DFT results

DFT-r2SCAN predicts that Yb4As2O (I4/mmm, tetragonal) has a closest Yb–O contact distance of 2.25 Å and a closest Yb–As contact distance of 2.92 Å. DFT-r2SCAN predicts that MgSnN2 (Pna21) has a bulk modulus K of 133 GPa.